Li₂O (lithia) (P4₂/mnm, No. 136) / r²SCAN / cV(298 K) 1.75 J/(g K)
O-In-Ga-Zn glass (14.3 at.% In, 14.3 at.% Ga and 14.3 at.% Zn, balance O), Mg_Zn center, site-averaged, EF at VBM, referenced to hcp Mg and hcp Zn / r²SCAN (remark: the same calculation in HSE06 failed its lab check; a learned potential made the glass) / defect formation energy E_f in the +1 charge state -2.49 eV / defect formation energy E_f in the 0 charge state -2.62 eV